Calculations on NbSn$_{2}$Se$_{6}$ (C2/m, monoclinic) (at a pressure of 0.5 GPa) with LAK yield a density of states within about 0.2 eV of the Fermi energy of 0.192 states/eV per atom.
With DFT (LDA), we obtain for TaW$_{2}$Pt (Fm-3m, cubic) a density of states within about 0.2 eV of the Fermi energy of 1.256 states/eV per atom and an average band velocity magnitude at E$_{F}$ of 2.560 10⁵ m/s.